compound	symmetry	functional	result
In(SH)S	#31	r2SCAN	unit-cell volume 158.6 Å³; number of formula units Z 2
HoPO4	I41/amd	LAK	volume of the conventional unit cell (Z = 4) 286.6 Å³
Sc3ZnS	#221	r2SCAN	volume of the unit cell 108.7 Å³; number of atoms in the cell 5
WAs2	#139	rev-vdW-DF2	volume of the unit cell (6 atoms) 111.6 Å³